Calculated properties

formula	symmetry	theory	result
Zr$_{4}$TiSiSb$_{2}$	I4/mcm	DFT-r2SCAN	zz component of the Zr electric-field-gradient tensor in its principal axis system 2.89 ×10²¹ V/m²; asymmetry parameter of the electric field gradient at Zr 0.25; magnitude of the Zr quadrupole coupling constant 12.3 MHz; highest nuclear quadrupole resonance frequency of zirconium 3.64 MHz; zz component of the Ti electric-field-gradient tensor in its principal axis system -3.51 ×10²¹ V/m²; asymmetry parameter of the electric field gradient at Ti 0.00
SrLa$_{2}$Fe$_{2}$O$_{7}$	I4/mmm	r2SCAN+U	zz component of the Sr electric-field-gradient tensor in its principal axis system 2.55 ×10²¹ V/m²; asymmetry parameter of the electric field gradient at Sr 0.00; magnitude of the Sr quadrupole coupling constant 18.8 MHz; highest nuclear quadrupole resonance frequency of strontium 3.13 MHz; zz component of the La electric-field-gradient tensor in its principal axis system -16.2 ×10²¹ V/m²; asymmetry parameter of the electric field gradient at La 0.00
ScMg$_{3}$Au$_{12}$	P4/mmm	DFT-r2SCAN	zz component of the Sc electric-field-gradient tensor in its principal axis system 0.58 ×10²¹ V/m²; asymmetry parameter of the electric field gradient at Sc 0.00; magnitude of the Sc quadrupole coupling constant 3.08 MHz; highest nuclear quadrupole resonance frequency of scandium 0.660 MHz
praseodymium stannate	Fd$\bar{3}$m	DFT-r2SCAN	zz component of the Sn electric-field-gradient tensor in its principal axis system 6.20 ×10²¹ V/m²; asymmetry parameter of the electric field gradient at Sn 0.00
UNi$_{2}$SiC	Cmcm	DFT-r2SCAN	zz component of the C electric-field-gradient tensor in its principal axis system -0.93 ×10²¹ V/m²; asymmetry parameter of the electric field gradient at C 0.90
Zr4ZnC2S	P-6m2	DFT-r2SCAN	zz component of the Zn electric-field-gradient tensor in its principal axis system -11.2 ×10²¹ V/m²; asymmetry parameter of the electric field gradient at Zn 0.00; magnitude of the Zn quadrupole coupling constant 33.0 MHz; highest nuclear quadrupole resonance frequency of zinc 9.91 MHz; zz component of the C electric-field-gradient tensor in its principal axis system 0.26 ×10²¹ V/m²; asymmetry parameter of the electric field gradient at C 0.00
Na$_{2}$CeP$_{2}$	P$\bar{3}$m1	DFT-r2SCAN	zz component of the P electric-field-gradient tensor in its principal axis system 1.90 ×10²¹ V/m²; asymmetry parameter of the electric field gradient at P 0.00
Ta4NbW4	I4/mmm	DFT-r2SCAN	zz component of the Ta electric-field-gradient tensor in its principal axis system 9.87 ×10²¹ V/m²; asymmetry parameter of the electric field gradient at Ta 0.62; magnitude of the Ta quadrupole coupling constant 757 MHz; highest nuclear quadrupole resonance frequency of tantalum 156 MHz; zz component of the Nb electric-field-gradient tensor in its principal axis system -0.31 ×10²¹ V/m²; asymmetry parameter of the electric field gradient at Nb 0.00
CoNiRh2	P4/mmm	DFT-r2SCAN	zz component of the Co electric-field-gradient tensor in its principal axis system 1.84 ×10²¹ V/m²; asymmetry parameter of the electric field gradient at Co 0.00; magnitude of the Co quadrupole coupling constant 18.7 MHz; highest nuclear quadrupole resonance frequency of cobalt 4.00 MHz; zz component of the Ni electric-field-gradient tensor in its principal axis system -0.39 ×10²¹ V/m²; asymmetry parameter of the electric field gradient at Ni 0.00
K2SnS2	P21/c	r2SCAN+rVV10	zz component of the Sn electric-field-gradient tensor in its principal axis system -18.6 ×10²¹ V/m²; asymmetry parameter of the electric field gradient at Sn 0.44
Zn$_{2}$NiSbO$_{6}$	P2$_{1}$/m	r2SCAN+U	zz component of the Ni electric-field-gradient tensor in its principal axis system -2.98 ×10²¹ V/m²; asymmetry parameter of the electric field gradient at Ni 0.92; magnitude of the Ni quadrupole coupling constant 11.7 MHz; highest nuclear quadrupole resonance frequency of nickel 6.60 MHz; zz component of the Sb electric-field-gradient tensor in its principal axis system 16.0 ×10²¹ V/m²; asymmetry parameter of the electric field gradient at Sb 0.56
Cs$_{2}$GaTiCl$_{6}$	Immm	r2SCAN+U+rVV10	zz component of the Cs electric-field-gradient tensor in its principal axis system -0.74 ×10²¹ V/m²; asymmetry parameter of the electric field gradient at Cs 0.47; magnitude of the Cs quadrupole coupling constant 0.062 MHz; highest nuclear quadrupole resonance frequency of cesium 0.013 MHz; zz component of the Ga electric-field-gradient tensor in its principal axis system -0.37 ×10²¹ V/m²; asymmetry parameter of the electric field gradient at Ga 0.15
3R-LaCuO$_{2}$	-	DFT-r2SCAN	zz component of the La electric-field-gradient tensor in its principal axis system 24.5 ×10²¹ V/m²; asymmetry parameter of the electric field gradient at La 0.00; magnitude of the La quadrupole coupling constant 122 MHz; highest nuclear quadrupole resonance frequency of lanthanum 26.2 MHz; zz component of the Cu electric-field-gradient tensor in its principal axis system -9.53 ×10²¹ V/m²; asymmetry parameter of the electric field gradient at Cu 0.00
TiV4Ga	Cmmm	DFT-r2SCAN	zz component of the Ti electric-field-gradient tensor in its principal axis system -5.81 ×10²¹ V/m²; asymmetry parameter of the electric field gradient at Ti 0.06; magnitude of the Ti quadrupole coupling constant 34.7 MHz; highest nuclear quadrupole resonance frequency of titanium 7.43 MHz; zz component of the Ga electric-field-gradient tensor in its principal axis system -1.42 ×10²¹ V/m²; asymmetry parameter of the electric field gradient at Ga 0.03
Hf2CuAl	Amm2	DFT-r2SCAN	zz component of the Cu electric-field-gradient tensor in its principal axis system 5.55 ×10²¹ V/m²; asymmetry parameter of the electric field gradient at Cu 0.09; magnitude of the Cu quadrupole coupling constant 29.5 MHz; highest nuclear quadrupole resonance frequency of copper 14.8 MHz; zz component of the Al electric-field-gradient tensor in its principal axis system 2.86 ×10²¹ V/m²; asymmetry parameter of the electric field gradient at Al 0.07
Gd2CuZnAs2O2	P-4m2	DFT-r2SCAN	zz component of the Gd electric-field-gradient tensor in its principal axis system 12.6 ×10²¹ V/m²; asymmetry parameter of the electric field gradient at Gd 0.03; magnitude of the Gd quadrupole coupling constant 385 MHz; highest nuclear quadrupole resonance frequency of gadolinium 193 MHz; zz component of the Cu electric-field-gradient tensor in its principal axis system 1.21 ×10²¹ V/m²; asymmetry parameter of the electric field gradient at Cu 0.00
KYI$_{4}$	C2/m	r2SCAN+rVV10	zz component of the K electric-field-gradient tensor in its principal axis system -1.25 ×10²¹ V/m²; asymmetry parameter of the electric field gradient at K 0.49; magnitude of the K quadrupole coupling constant 1.82 MHz; highest nuclear quadrupole resonance frequency of potassium 0.948 MHz; zz component of the Y electric-field-gradient tensor in its principal axis system -5.74 ×10²¹ V/m²; asymmetry parameter of the electric field gradient at Y 0.31
Sr3AgZn3	C2/m	DFT-r2SCAN	zz component of the Ag electric-field-gradient tensor in its principal axis system 3.80 ×10²¹ V/m²; asymmetry parameter of the electric field gradient at Ag 0.06
LiAu$_{2}$Zn$_{2}$	C2/m	DFT-r2SCAN	zz component of the Li electric-field-gradient tensor in its principal axis system 0.13 ×10²¹ V/m²; asymmetry parameter of the electric field gradient at Li 0.01; magnitude of the Li quadrupole coupling constant 0.123 MHz; highest nuclear quadrupole resonance frequency of lithium 0.062 MHz; zz component of the Zn electric-field-gradient tensor in its principal axis system 1.58 ×10²¹ V/m²; asymmetry parameter of the electric field gradient at Zn 0.82
In2VO5	Cmcm	r2SCAN+U	zz component of the In electric-field-gradient tensor in its principal axis system 10.3 ×10²¹ V/m²; asymmetry parameter of the electric field gradient at In 0.99; magnitude of the In quadrupole coupling constant 192 MHz; highest nuclear quadrupole resonance frequency of indium 29.3 MHz; zz component of the V electric-field-gradient tensor in its principal axis system 12.2 ×10²¹ V/m²; asymmetry parameter of the electric field gradient at V 0.10
CsAgCmSe3	Cmcm	r2SCAN+rVV10	zz component of the Cs electric-field-gradient tensor in its principal axis system 5.76 ×10²¹ V/m²; asymmetry parameter of the electric field gradient at Cs 0.06; magnitude of the Cs quadrupole coupling constant 0.478 MHz; highest nuclear quadrupole resonance frequency of cesium 0.102 MHz; zz component of the Ag electric-field-gradient tensor in its principal axis system -3.38 ×10²¹ V/m²; asymmetry parameter of the electric field gradient at Ag 0.21
Rb$_{2}$UPuO$_{6}$	Fm$\bar{3}$m	r2SCAN+U	zz component of the Rb electric-field-gradient tensor in its principal axis system 0.108 ×10²¹ V/m²; asymmetry parameter of the electric field gradient at Rb 0.00; magnitude of the Rb quadrupole coupling constant 0.349 MHz; highest nuclear quadrupole resonance frequency of rubidium 0.175 MHz; zz component of the O electric-field-gradient tensor in its principal axis system 2.61 ×10²¹ V/m²; asymmetry parameter of the electric field gradient at O 0.16
Ga2 S1 Se1 Te1	No. 9	r2SCAN+rVV10	zz component of the Te electric-field-gradient tensor in its principal axis system -24.9 ×10²¹ V/m²; asymmetry parameter of the electric field gradient at Te 0.16; zz component of the Se electric-field-gradient tensor in its principal axis system -19.1 ×10²¹ V/m²; asymmetry parameter of the electric field gradient at Se 0.08; zz component of the S electric-field-gradient tensor in its principal axis system -14.3 ×10²¹ V/m²; asymmetry parameter of the electric field gradient at S 0.58
Zr2Ti2In	I4/mmm	DFT-r2SCAN	zz component of the Zr electric-field-gradient tensor in its principal axis system -0.83 ×10²¹ V/m²; asymmetry parameter of the electric field gradient at Zr 0.00; magnitude of the Zr quadrupole coupling constant 3.52 MHz; highest nuclear quadrupole resonance frequency of zirconium 1.06 MHz; zz component of the Ti electric-field-gradient tensor in its principal axis system -0.14 ×10²¹ V/m²; asymmetry parameter of the electric field gradient at Ti 0.00